pilsenite (Bi₄Te₃); G0W0 from HSE06 with spin-orbit coupling; G0W0 class margin 0.01 eV